{"compound": "F4LuTl", "space_group": "I4/mcm", "method": "DFT-r2SCAN", "E_compound − E_competing phases [meV atom⁻¹]": 57}